DFT results

AsP2N5 (space group Cm); GGA-PBEsol; unit cell volume (16 atoms): 161.9 Å³
Cu3Au-type ZrIr₃; MACE-MPA-0 (machine-learned potential); unit cell volume: 63.52 Å³; number of atoms in the cell: 4
CaSnBi₂O₈ (space group Imm2, no. 44); GGA-PBEsol; volume of the conventional unit cell (48 atoms): 663.6 Å³
Hf₃TiC₂N₂ (space group P6̄m2, no. 187); r²SCAN+rVV10; cell volume: 91.90 Å³; number of formula units Z: 1; volume per atom: 11.49 Å³
NbVN₂ (space group Cm, no. 8); GGA-PBEsol; unit-cell volume: 306.2 Å³; number of formula units Z: 8
γ-Li₂CuZrO₄; r²SCAN; cell volume: 320.0 Å³; number of formula units Z: 4
In₇P₂As₂Sb₃ (space group R3m, no. 160); PET-OMat-S (machine-learned potential); conventional cell volume (hexagonal axes, Z = 3): 1327 Å³
In₇Te (space group Fm3̄m, no. 225); MACE-MPA-0 (machine-learned potential); cell volume V (32 atoms): 909.4 Å³
AlRhNpO₆ (space group P4₂nm, no. 102); r²SCAN; unit cell volume (Z = 2): 199.8 Å³
CuMg₂W₄SbO₁₆ (space group P2/c, no. 13); HSEsol; volume of the conventional unit cell (Z = 2): 572.2 Å³; volume per atom: 11.92 Å³
AlB₄N₃P₂ (space group R3m, no. 160); PET-OMAD-S (machine-learned potential); volume of the conventional unit cell (hexagonal axes): 271.7 Å³; number of formula units Z: 3
Ti5Pb (space group Cmmm); GGA-PBEsol; conventional cell volume: 212.0 Å³; number of formula units Z: 2
rutile TaO2 (space group P42/mnm); GGA-PBE; unit cell volume: 71.85 Å³; number of formula units Z: 2
YFI₂ (space group P6₃/mmc, no. 194); DFT-LDA; cell volume V (Z = 2): 208.6 Å³
TaIrCoAl (space group P4mm, no. 99); SevenNet-0 (machine-learned potential); cell volume V: 54.96 Å³; number of atoms in the cell: 4; volume per atom: 13.74 Å³
Cs₄PtO₄ (space group I4/m, no. 87); SevenNet-l3i5 (machine-learned potential); cell volume V: 473.5 Å³; number of atoms in the cell: 18
KTiOSe (space group Pmm2); DFT-LDA; volume of the conventional unit cell (Z = 1): 89.28 Å³
MgPt₅Ag₂ (space group P4/mmm, no. 123); r²SCAN; conventional cell volume (8 atoms): 125.6 Å³
Fe₃GaAl₂ (space group P4/mmm, no. 123); vdW-DF-cx; cell volume V (Z = 1): 70.72 Å³
NbAs₂O₆ (space group Pbca, no. 61); GGA-PBEsol; cell volume V (36 atoms): 478.5 Å³
YCu₂ (space group Imma, no. 74); r²SCAN; unit cell volume (12 atoms): 211.7 Å³
Mn₂AlO₆ (space group P3̄1m, no. 162); r²SCAN+U; volume of the unit cell: 81.45 Å³; number of formula units Z: 1
Zr₆C₂N₃O (space group C2/m, no. 12); HSE; cell volume V (Z = 2): 294.0 Å³; volume per atom: 12.25 Å³
L12 ScPd₃; GGA-PBEsol; conventional cell volume (4 atoms): 61.35 Å³; volume per atom: 15.34 Å³
UWC₂ (space group Pnma, no. 62); GGA-PBEsol; unit cell volume (16 atoms): 195.6 Å³; volume per atom: 12.23 Å³
wulfenite (PbMoO4) (space group I41/a); DFT-LDA; unit cell volume: 337.9 Å³; number of formula units Z: 4
Ti₅Au₆Al (space group Immm, no. 71); r²SCAN; volume of the conventional unit cell: 405.4 Å³; number of atoms in the cell: 24
TiCrFe₂S₄ (space group P2/m, no. 10); GGA-PBE; cell volume (8 atoms): 116.6 Å³; volume per atom: 14.58 Å³
CuAgCdSiSe2Te2 (space group P1); r²SCAN; unit cell volume (8 atoms): 213.6 Å³
Sr₂Ca₂MgCdP₄ (space group Cm, no. 8); GGA-PBEsol; unit cell volume: 484.1 Å³; number of formula units Z: 2; volume per atom: 24.21 Å³
CaNi₂P₂ (space group I4/mmm, no. 139); DFT-LDA; volume of the conventional unit cell: 134.1 Å³; number of atoms in the cell: 10; volume per atom: 13.41 Å³
Sr21In8Pb7 (space group Fm-3m); r²SCAN; volume of the unit cell: 5416 Å³; number of atoms in the cell: 144